Simulation summary

Within r2SCAN+rVV10, KMgCrTe₃ [P2₁/m] is found to have an other spins edge below the valence band top of 0.22 eV and an other spins edge above the conduction band bottom of 1.21 eV. Fe₄OF₇ [Cm] was studied in r2SCAN+U, where its other spins edge below the valence band top equals 0.81 eV and its other spins edge above the conduction band bottom equals 1.90 eV.